First-principles data

formula  space group  method  volume [Å^3/atom]
Al2 Cd3 Ga1 Sb3 Te3  Cm  DFT-r2SCAN  32.0